1. FeCo2InC (space group P4/mmm): r2SCAN closest Fe–C contact distance 1.92 Å, closest Co–C contact distance 1.93 Å, closest Co–In contact distance 2.72 Å
2. SnZnTl₂F₆ (space group #148): r2SCAN closest Zn–F contact distance 2.04 Å, closest Sn–F contact distance 2.37 Å, closest Tl–F contact distance 2.89 Å
3. In₃Ca₄ (space group #148): r2SCAN closest Ca–In contact distance 3.17 Å, shortest Ca–Ca distance 3.34 Å
4. SnIn₂Au₇Sb₂ (space group #12): r2SCAN closest Au–In contact distance 2.66 Å, closest Au–Sb contact distance 2.81 Å, closest Au–Sn contact distance 2.81 Å
5. C6H12MnN8O2 (space group C2/c): r2SCAN+rVV10 closest O–H contact distance 0.98 Å, closest C–H contact distance 1.09 Å, shortest N–N distance 1.17 Å, closest C–N contact distance 1.33 Å, closest Mn–O contact distance 2.12 Å
6. Ga₈Rh₄Ca (space group #139): r2SCAN closest Rh–Ga contact distance 2.56 Å, shortest Ga–Ga distance 2.67 Å, closest Ca–Ga contact distance 2.96 Å
7. SnPtSrSi₂ (space group #107): r2SCAN closest Pt–Si contact distance 2.44 Å, closest Pt–Sn contact distance 2.69 Å, closest Sr–Sn contact distance 3.36 Å
8. GaAg₅Br₈ (space group #119): r2SCAN+rVV10 closest Ga–Br contact distance 2.35 Å, closest Ag–Br contact distance 2.58 Å